Calculated properties

formula, symmetry, system, method, result
Ca1 Co2 Ga1, "Pmma, orthorhombic", -, r2SCAN meta-GGA, energy above hull 71 meV/atom; cohesive energy 3.79 eV/atom; states at Fermi level 0.47 per eV per atom; unenhanced Sommerfeld coefficient 4.44 mJ/(mol K²); density 5.56 g/cm³
S2 V1, "P6₃mc, hexagonal", -, PBEsol+DMFT, electronic heat capacity coefficient γ 10.257 mJ/(mol K²)
SrZn(OH)₄·H₂O, "P-1, triclinic", -, r2SCAN meta-GGA, isochoric heat capacity (50 K) 36 J/(mol K); isochoric heat capacity (100 K) 84 J/(mol K); isochoric heat capacity (200 K) 148 J/(mol K); isochoric heat capacity (298 K) 187 J/(mol K); isochoric heat capacity (600 K) 240 J/(mol K); isochoric heat capacity (1000 K) 269 J/(mol K)
Al1 Mn3 Nb2, "P4/mmm, tetragonal", constrained to the V₂Mn₃Al lattice, PBEsol+DMFT, electronic heat capacity coefficient γ 30.252 mJ/(mol K²)
Au1 In1 Ni1 Sn1, "P3m1, trigonal", -, PBEsol+DMFT, electronic heat capacity coefficient γ 5.520 mJ/(mol K²)
Gd3 N6 Ta2, "I4/mmm, tetragonal", -, r2SCAN meta-GGA, energy above hull 48 meV/atom; cohesive energy 6.73 eV/atom; states at Fermi level 0.12 per eV per atom; unenhanced Sommerfeld coefficient 3.1 mJ/(mol K²); density 9.90 g/cm³; formation energy with spin-orbit coupling -1.571 eV/atom
La3 Rh4 Sn4, "I-43m, cubic", -, r2SCAN meta-GGA, energy above hull 119 meV/atom; cohesive energy 5.00 eV/atom; states at Fermi level 0.45 per eV per atom; unenhanced Sommerfeld coefficient 11.7 mJ/(mol K²); density 8.29 g/cm³; formation energy with spin-orbit coupling -0.761 eV/atom
Bi2MgAlO6, P21/c, -, r2SCAN meta-GGA, energy above hull 92 meV/atom; cohesive energy 4.69 eV/atom; states at Fermi level 0.40 per eV per atom; unenhanced Sommerfeld coefficient 9.4 mJ/(mol K²); density 8.25 g/cm³; formation energy with spin-orbit coupling -1.903 eV/atom
Hf3 Pd2 Zn4, "C2/m, monoclinic", -, r2SCAN meta-GGA, energy above hull 44 meV/atom; cohesive energy 4.13 eV/atom; states at Fermi level 0.50 per eV per atom; unenhanced Sommerfeld coefficient 10.62 mJ/(mol K²); density 11.38 g/cm³; formation energy with spin-orbit coupling -0.438 eV/atom
YScPd6, P4/mmm, -, r2SCAN meta-GGA, energy above hull 4 meV/atom; cohesive energy 4.96 eV/atom; states at Fermi level 0.47 per eV per atom; unenhanced Sommerfeld coefficient 8.88 mJ/(mol K²); density 9.76 g/cm³
Ir1 Ni1 Y2, "Amm2, orthorhombic", -, r2SCAN meta-GGA, energy above hull 22 meV/atom; cohesive energy 5.65 eV/atom; states at Fermi level 0.59 per eV per atom; unenhanced Sommerfeld coefficient 5.52 mJ/(mol K²); density 8.54 g/cm³; formation energy with spin-orbit coupling -0.635 eV/atom
Ag6 In1 Mg1, "P4/mmm, tetragonal", -, r2SCAN meta-GGA, energy above hull 4 meV/atom; cohesive energy 2.75 eV/atom; states at Fermi level 0.26 per eV per atom; unenhanced Sommerfeld coefficient 4.88 mJ/(mol K²); density 9.12 g/cm³